orthorhombic CdInZr₂ (Cmmm, No. 65) by r²SCAN → total spin moment 0.00 μB/formula unit
Ni4Ag (I4/m) by GGA-PBEsol (remark: another spin order may be lower) → total spin moment 2.16 μB/formula unit
Sr16MoSi7O32 (P1) by r2SCAN0 (remark: the magnetic order is undecided) → total spin moment 2.00 μB/formula unit
triclinic KO₈Re₂Tl (P1̄, No. 2) by r²SCAN → total spin moment 0.00 μB/formula unit
Lu2V3Ge4 (Pnma) by r²SCAN → total spin moment 0.00 μB/formula unit
Li13Pd3 (P4/nmm) by r²SCAN → total spin moment 0.00 μB/formula unit
monoclinic Co₄Fe₃Ni₅ (P2/m, No. 10) by GGA-PBEsol (remark: another spin order may be lower) → total spin moment 17.17 μB/formula unit
Ni2In-type Rb₂S by r²SCAN → total spin moment 0.00 μB/formula unit
tetragonal O₆RuSr₂Ti (P4/mbm, No. 127) by WC → total spin moment 1.45 μB/formula unit
triclinic Cs₂F₆RbV (P1̄, No. 2) by r²SCAN (remark: another spin order may be lower) → total spin moment 2.0 μB/formula unit
monoclinic O₇Sb₂Zn₂ (C2/c, No. 15) by HSE → total spin moment 0.00 μB/formula unit
cubic O₈Zn₂Zr₃ (P4₃32, No. 212) by HSE → total spin moment 0.00 μB/formula unit